First-principles data

rhombohedral Sc8Ge3SiTe4 [R-3m] / r2SCAN meta-GGA / energy above hull: 29 meV/atom / cohesive energy: 4.76 eV/atom / states at Fermi level: 0.13 per eV per atom / unenhanced Sommerfeld coefficient: 5.0 mJ/(mol K²) / density: 4.97 g/cm³ / formation energy with spin-orbit coupling: -1.152 eV/atom